DFT results

r2SCAN+rVV10 predicts that POF3 in P-3m1 has a cell volume V of 244.1 Å³, a number of atoms in the cell of 10 and a volume per atom of 24.41 Å³.
SevenNet-0 (machine-learned potential) gives GaIn$_{3}$PAs$_{3}$ in Cm a cell volume V of 435.9 Å³ and a number of formula units Z of 2.
PET-OMat-S (machine-learned potential) predicts that Dy2CuAu in Fm-3m has a cell volume V (16 atoms) of 353.5 Å³ and a volume per atom of 22.09 Å³.
SevenNet-l3i5 (machine-learned potential) predicts that AlAgAu$_{2}$ in P4/mmm (remark: doubtful: it relaxed to a cell whose proportions differ from the given one's by over 8%) has a cell volume V of 68.74 Å³ and a number of formula units Z of 1.
Stillinger-Weber (force field) gives CdZn$_{4}$SSe$_{2}$Te$_{2}$ in Cm a cell volume V of 507.5 Å³ and a number of atoms in the cell of 20.
r²SCAN predicts that zinc-blende GaAs in F-43m has a cell volume V of 182.0 Å³, a number of atoms in the cell of 8 and a volume per atom of 22.75 Å³.
r²SCAN predicts that CuSr$_{2}$O$_{2}$F$_{2}$ in I4/mmm has a cell volume V of 197.5 Å³ and a number of atoms in the cell of 14.
rVV10 gives PbSiCTe in R3m a cell volume V (hexagonal axes) of 328.3 Å³ and a number of atoms in the cell of 12.
r²SCAN predicts that WCuSi2 in C2/m has a cell volume V of 2069 Å³, a number of formula units Z of 40 and a volume per atom of 12.93 Å³.
r²SCAN gives LiNiRhTa in I-4m2 a cell volume V of 106.9 Å³ and a number of atoms in the cell of 8.
r2SCAN+rVV10 predicts that TiHf2O6 in P-31m has a cell volume V of 103.0 Å³ and a number of formula units Z of 1.
HSE06 gives Au2GaSb2 in Cmc21 a cell volume V (20 atoms) of 479.1 Å³ and a volume per atom of 23.95 Å³.
MACE-MPA-0 (machine-learned potential) predicts that Mg$_{4}$GeSiO$_{8}$ in C2/m has a cell volume V of 289.9 Å³ and a number of atoms in the cell of 28.
r²SCAN gives CdRb$_{2}$Cs$_{2}$P$_{2}$ in R-3m a cell volume V (hexagonal axes, 21 atoms) of 909.4 Å³.
PBEsol gives SnCd$_{4}$Sb in P4/mmm a cell volume V (6 atoms) of 160.3 Å³.
PBEsol gives TaCu$_{3}$S$_{3}$Te in R3m a cell volume V (hexagonal axes, Z = 3) of 508.1 Å³ and a volume per atom of 21.17 Å³.
r²SCAN gives Si a cell volume V (8 atoms) of 161.8 Å³.
SevenNet-0 (machine-learned potential) gives Zn$_{2}$As$_{2}$O$_{7}$ in C2/c a cell volume V of 584.4 Å³ and a number of atoms in the cell of 44.
r2SCAN+rVV10 predicts that NbW2S5Se in P3m1 has a cell volume V (Z = 1) of 170.2 Å³ and a volume per atom of 18.91 Å³.
r²SCAN gives ScZnO in P3 a cell volume V (63 atoms) of 882.6 Å³.
PBEsol predicts that InGaAl4Sb6 in Cm has a cell volume V (Z = 2) of 720.8 Å³.
PBEsol gives LiNbO3-type PbNiO$_{3}$ (remark: doubtful: the cells may be in different spin or electronic states, so their differences needn't come from the stated change) a cell volume V (hexagonal axes, 30 atoms) of 327.1 Å³.
PBE+D3(BJ) predicts that AsTaF8 in Cmmm has a cell volume V (20 atoms) of 306.7 Å³.
r2SCAN+rVV10 predicts that SrRaAs$_{2}$ in P-6m2 has a cell volume V of 140.0 Å³ and a number of formula units Z of 1.